Simulation summary

PBEsol run on AlLiCs2I6 in P4/mmm, no. 123 finished: volume of the unit cell (Z = 1) = 382.4 Å³